Simulation summary

Formula; Symmetry; Theory; Result
ScMgZn6; Amm2; DFT (r2SCAN); "plasma frequency 5.36 eV; rms Fermi velocity 6.77 ×10⁵ m/s; resistivity times mean free path 12.7 ×10⁻¹⁶ Ω m²; lowest plasma frequency 4.96 eV; highest plasma frequency 5.78 eV; resistivity times mean free path along best axis 11.2 ×10⁻¹⁶ Ω m²"
Mg3In6Ga2; I4/mmm; DFT (r2SCAN); "plasma frequency 5.77 eV; rms Fermi velocity 10.0 ×10⁵ m/s; resistivity times mean free path 15.5 ×10⁻¹⁶ Ω m²; lowest plasma frequency 3.86 eV; highest plasma frequency 6.52 eV; resistivity times mean free path along best axis 12.4 ×10⁻¹⁶ Ω m²"
Sr2ReO3N; Cmcm; DFT (r2SCAN); "plasma frequency 2.99 eV; rms Fermi velocity 4.16 ×10⁵ m/s; resistivity times mean free path 27.8 ×10⁻¹⁶ Ω m²; lowest plasma frequency 0.73 eV; highest plasma frequency 4.44 eV; resistivity times mean free path along best axis 14.4 ×10⁻¹⁶ Ω m²"
La₄PdSn₃; Pmm2, #25; DFT (r2SCAN); "plasma frequency 2.08 eV; rms Fermi velocity 2.90 ×10⁵ m/s; resistivity times mean free path 35.4 ×10⁻¹⁶ Ω m²; lowest plasma frequency 1.08 eV; highest plasma frequency 2.82 eV; resistivity times mean free path along best axis 20.0 ×10⁻¹⁶ Ω m²"
LaMgRu; P-62m, #189; DFT (r2SCAN); "plasma frequency 2.79 eV; rms Fermi velocity 3.07 ×10⁵ m/s; resistivity times mean free path 21.2 ×10⁻¹⁶ Ω m²; lowest plasma frequency 2.32 eV; highest plasma frequency 3.54 eV; resistivity times mean free path along best axis 13.9 ×10⁻¹⁶ Ω m²"
Zr₅In₂Si₂; Cmce, #64; DFT (r2SCAN); "plasma frequency 2.27 eV; rms Fermi velocity 2.73 ×10⁵ m/s; resistivity times mean free path 28.3 ×10⁻¹⁶ Ω m²; lowest plasma frequency 1.47 eV; highest plasma frequency 2.59 eV; resistivity times mean free path along best axis 22.6 ×10⁻¹⁶ Ω m²"
Pd₄Au₃Sn₂; C2/m, #12; DFT (r2SCAN); "plasma frequency 5.96 eV; rms Fermi velocity 8.86 ×10⁵ m/s; resistivity times mean free path 12.9 ×10⁻¹⁶ Ω m²; lowest plasma frequency 4.62 eV; highest plasma frequency 7.10 eV; resistivity times mean free path along best axis 9.50 ×10⁻¹⁶ Ω m²"
CrV₂O₆; C2/m, #12; r2SCAN+U; "plasma frequency 1.56 eV; rms Fermi velocity 2.04 ×10⁵ m/s; resistivity times mean free path 45.0 ×10⁻¹⁶ Ω m²; lowest plasma frequency 0.50 eV; highest plasma frequency 2.52 eV; resistivity times mean free path along best axis 18.6 ×10⁻¹⁶ Ω m²"
La₅Ir₂Au; I4/mcm, #140; DFT (r2SCAN); "plasma frequency 2.45 eV; rms Fermi velocity 2.37 ×10⁵ m/s; resistivity times mean free path 21.9 ×10⁻¹⁶ Ω m²; lowest plasma frequency 2.34 eV; highest plasma frequency 2.50 eV; resistivity times mean free path along best axis 21.3 ×10⁻¹⁶ Ω m²"
Cs4NaCe3Se8; R-3m; r2SCAN+rVV10; "plasma frequency 0.08 eV; rms Fermi velocity 0.08 ×10⁵ m/s; resistivity times mean free path 627 ×10⁻¹⁶ Ω m²; lowest plasma frequency 0.02 eV; highest plasma frequency 0.10 eV; resistivity times mean free path along best axis 436 ×10⁻¹⁶ Ω m²"
ScNiGe; Pnma; DFT (r2SCAN); "plasma frequency 3.54 eV; rms Fermi velocity 4.11 ×10⁵ m/s; resistivity times mean free path 16.9 ×10⁻¹⁶ Ω m²; lowest plasma frequency 2.82 eV; highest plasma frequency 4.45 eV; resistivity times mean free path along best axis 10.6 ×10⁻¹⁶ Ω m²"
Cu13Ge2; P-1; DFT (r2SCAN); "plasma frequency 5.94 eV; rms Fermi velocity 7.82 ×10⁵ m/s; resistivity times mean free path 11.4 ×10⁻¹⁶ Ω m²; lowest plasma frequency 5.69 eV; highest plasma frequency 6.23 eV; resistivity times mean free path along best axis 10.4 ×10⁻¹⁶ Ω m²"
La₂Mg₄CoIr; Amm2, #38; DFT (r2SCAN); "plasma frequency 2.40 eV; rms Fermi velocity 3.09 ×10⁵ m/s; resistivity times mean free path 29.7 ×10⁻¹⁶ Ω m²; lowest plasma frequency 1.83 eV; highest plasma frequency 3.14 eV; resistivity times mean free path along best axis 19.1 ×10⁻¹⁶ Ω m²"
CaCu; Cmcm; DFT (r2SCAN); "plasma frequency 5.00 eV; rms Fermi velocity 6.60 ×10⁵ m/s; resistivity times mean free path 13.9 ×10⁻¹⁶ Ω m²; lowest plasma frequency 4.00 eV; highest plasma frequency 6.22 eV; resistivity times mean free path along best axis 9.52 ×10⁻¹⁶ Ω m²"
La₂Ni₁₆Cu; R3m, #160; DFT (r2SCAN); "plasma frequency 2.74 eV; rms Fermi velocity 1.87 ×10⁵ m/s; resistivity times mean free path 17.9 ×10⁻¹⁶ Ω m²; lowest plasma frequency 2.66 eV; highest plasma frequency 2.77 eV; resistivity times mean free path along best axis 16.9 ×10⁻¹⁶ Ω m²"
Eu2TiSbO7; Ima2; DFT (r2SCAN); "plasma frequency 0.41 eV; rms Fermi velocity 0.33 ×10⁵ m/s; resistivity times mean free path 112 ×10⁻¹⁶ Ω m²; lowest plasma frequency 0.25 eV; highest plasma frequency 0.49 eV; resistivity times mean free path along best axis 85.9 ×10⁻¹⁶ Ω m²"
Sc6P3Se2S; C2/m; DFT (r2SCAN); "plasma frequency 4.15 eV; rms Fermi velocity 5.77 ×10⁵ m/s; resistivity times mean free path 17.2 ×10⁻¹⁶ Ω m²; lowest plasma frequency 3.42 eV; highest plasma frequency 4.58 eV; resistivity times mean free path along best axis 14.6 ×10⁻¹⁶ Ω m²"
MgSc2Zr3N6; C2/m; DFT (r2SCAN); "plasma frequency 5.13 eV; rms Fermi velocity 7.71 ×10⁵ m/s; resistivity times mean free path 14.8 ×10⁻¹⁶ Ω m²; lowest plasma frequency 4.98 eV; highest plasma frequency 5.37 eV; resistivity times mean free path along best axis 13.6 ×10⁻¹⁶ Ω m²"
CaLaY; P4/nmm, #129; DFT (r2SCAN); "plasma frequency 1.92 eV; rms Fermi velocity 2.24 ×10⁵ m/s; resistivity times mean free path 32.1 ×10⁻¹⁶ Ω m²; lowest plasma frequency 1.58 eV; highest plasma frequency 2.07 eV; resistivity times mean free path along best axis 27.7 ×10⁻¹⁶ Ω m²"
LaPd₅; P6/mmm, #191; DFT (r2SCAN); "plasma frequency 3.88 eV; rms Fermi velocity 3.11 ×10⁵ m/s; resistivity times mean free path 12.1 ×10⁻¹⁶ Ω m²; lowest plasma frequency 3.60 eV; highest plasma frequency 4.38 eV; resistivity times mean free path along best axis 8.56 ×10⁻¹⁶ Ω m²"
Ta₃Nb₄; I4/mmm, #139; DFT (r2SCAN); "plasma frequency 8.25 eV; rms Fermi velocity 5.96 ×10⁵ m/s; resistivity times mean free path 4.55 ×10⁻¹⁶ Ω m²; lowest plasma frequency 7.84 eV; highest plasma frequency 8.45 eV; resistivity times mean free path along best axis 4.28 ×10⁻¹⁶ Ω m²"
Sc₄TeSe₂; Cmcm, #63; DFT (r2SCAN); "plasma frequency 2.19 eV; rms Fermi velocity 2.78 ×10⁵ m/s; resistivity times mean free path 30.6 ×10⁻¹⁶ Ω m²; lowest plasma frequency 2.00 eV; highest plasma frequency 2.33 eV; resistivity times mean free path along best axis 27.7 ×10⁻¹⁶ Ω m²"
TiTa₂Pt; Ama2, #40; DFT (r2SCAN); "plasma frequency 3.44 eV; rms Fermi velocity 4.06 ×10⁵ m/s; resistivity times mean free path 17.7 ×10⁻¹⁶ Ω m²; lowest plasma frequency 3.26 eV; highest plasma frequency 3.57 eV; resistivity times mean free path along best axis 16.5 ×10⁻¹⁶ Ω m²"
Mo3Zn3N; Fd-3m; DFT (r2SCAN); "plasma frequency 2.42 eV; rms Fermi velocity 2.32 ×10⁵ m/s; resistivity times mean free path 20.5 ×10⁻¹⁶ Ω m²"